First-principles data

[r2SCAN+rVV10] AgLuFr2Br6 (Fm-3m): field gradient Vzz (Fr) = 0.00 ×10²¹ V/m², field gradient Vzz (Ag) = 0.00 ×10²¹ V/m², field gradient Vzz (Lu) = 0.00 ×10²¹ V/m², field gradient Vzz (Br) = 15.5 ×10²¹ V/m², field gradient's asymmetry (Br) = 0.00, quadrupole coupling size (Br) = 116 MHz
[r2SCAN+U] Fe2Ca11O14 (P-3m1): volume = 13 Å³ per atom
[r2SCAN+U] Nb2EuRa3O9 (P-3m1): Curie temperature = 1.0 K, mean field temperature = 1.3 K, Curie Weiss temperature = 1.3 K, magnon bandwidth = 0.13 meV, spin wave stiffness = 0.84 meV Å², exchange stiffness = 0.01 pJ/m
[r²SCAN] AlTb3 (Pm-3m) (remark: 4f moments left out; the magnetic order is undecided): net magnetic moment = 0.2 μB per atom
[r2SCAN+U] Pu2Cl5 (C2/c): net magnetic moment = 1.6 μB per atom
[DD-r2SCANH with spin-orbit coupling] LuLi3At6 (C2/m): excess of the least direct gap over the band gap by DD-r2SCANH = 0.00 eV
[r²SCAN] PtNiTa4 (P4/mcc): unscreened plasma energy of free electrons = 3.28 eV, least unscreened plasma energy over polarisations = 2.84 eV, lowest plasmon = 17.98 eV, sunlight absorbed by an opaque piece = 41 %, daylight through a 10 nm film = 20 %, width of hyperbolic range = 0.00 eV
[r²SCAN] Pd15InSn4 (P4/mmm): mean Bader charge (Pd) = -0.29 e, mean Bader charge (In) = 0.84 e, mean Bader charge (Sn) = 0.88 e